First-principles data

## BeNiF₆ (010) surface [P2₁/c]
r2SCAN+rVV10 results
surface EA (semi-local DFT): 8.20 eV
surface ionisation energy I at the semilocal level: 9.62 eV

## Ba2HfNbO6 [Fm-3m]
r2SCAN+rVV10 results
net magnetic moment μ: 0.00 Bohr magnetons per atom

## BaRuI₆ [P-1]
DFT-r2SCAN results
volume per atom: 44.9 Å³/atom

## Sr₃Zn₄Sn₄ [Immm]
DFT-r2SCAN results
ε1 at 633 nm: -1.1
absorptive part ε2 of the complex permittivity for 633 nm light: 18

## MoNi₂Rh [I-4m2]
DFT-r2SCAN results
average partial charge on molybdenum by Bader partitioning: 0.88 e
average partial charge on nickel by Bader partitioning: -0.16 e
average partial charge on rhodium by Bader partitioning: -0.56 e

## LaPd₂Ge₂ [I4/mmm]
DFT-r2SCAN results
ħω_p (intraband, unscreened): 5.16 eV
lowest principal unscreened plasma frequency: 4.50 eV
energy of the lowest plasmon mode: 14.18 eV
negative of the ratio of the real to the imaginary part of the permittivity at 633 nm: 0.09
solar-weighted absorptance of an optically thick sample: 44 %
luminous transmittance T_lum for a 10 nm thin film: 42 %

## strontium hydroxide iodide (Sr(OH)I) [Pnma]
DFT-r2SCAN results
average Bader volume of Sr: 19.3 Å3
average Bader volume of O: 17.5 Å3
average Bader volume of H: 3.1 Å3
average Bader volume of I: 49.4 Å3

## Mg4GeS6 [Cc]
DFT-r2SCAN results
electric field gradient (EFG) Vzz at germanium nuclei: 2.12 ×10²¹ V/m²
EFG asymmetry parameter η at the Ge site: 0.65
magnitude of the Ge quadrupole coupling constant: 10.0 MHz
highest Ge NQR frequency: 1.61 MHz

## barium cyanamide (BaCN₂) [R-3c]
DFT-r2SCAN results
conduction-band effective mass: 0.84 m0

## LaPd2AsP [P4/nmm]
DFT-r2SCAN results
ħω_p (intraband, unscreened): 4.00 eV
lowest principal unscreened plasma frequency: 2.99 eV
energy of the lowest plasmon mode: 15.12 eV
solar-weighted absorptance of an optically thick sample: 46 %
luminous transmittance T_lum for a 10 nm thin film: 34 %
width of the hyperbolic region: 0.00 eV

## K2NiF4-type C2S, calcium self-interstitial (Caᵢ), in the growth that favours it most
r2SCAN with HSE06 band edges results
remark: further charges may be stable
defect formation energy at the valence band maximum (q = +2): -0.34 eV
defect formation energy at the valence band maximum (q = +1): 4.81 eV
defect formation energy at the valence band maximum (q = 0): 10.45 eV

## β-Zn2P2O7 [C2/m]
DFT-r2SCAN results
electric field gradient (EFG) Vzz at zinc nuclei: 7.12 ×10²¹ V/m²
EFG asymmetry parameter η at the Zn site: 0.04
magnitude of the Zn quadrupole coupling constant: 21.0 MHz
highest Zn NQR frequency: 6.30 MHz
electric field gradient (EFG) Vzz at phosphorus nuclei: 6.55 ×10²¹ V/m²
EFG asymmetry parameter η at the P site: 0.01

## tungsten pentafluoride (WF₅) [C2/c]
r2SCAN+U+rVV10 results
volume per atom: 13.1 Å³/atom

## RbKZn₂Sb₂ [P-3m1]
r2SCAN+rVV10 shifted to the HSE06 gap results
ordinary refractive index at 589 nm: 3.65
refractive index at 589 nm for light polarized along c: 2.52

## Cd2TeSe [I-42d]
HSE06 + SOC results
thermopower of the undoped material at 900 K assuming DOS-proportional scattering: -712 μV K⁻¹

## Zr₆RuSn₂ [P-62m]
DFT-r2SCAN results
electric field gradient (EFG) Vzz at ruthenium nuclei: 16.9 ×10²¹ V/m²
EFG asymmetry parameter η at the Ru site: 0.00
magnitude of the Ru quadrupole coupling constant: 188 MHz
highest Ru NQR frequency: 56.3 MHz
electric field gradient (EFG) Vzz at tin nuclei: 16.6 ×10²¹ V/m²
EFG asymmetry parameter η at the Sn site: 0.00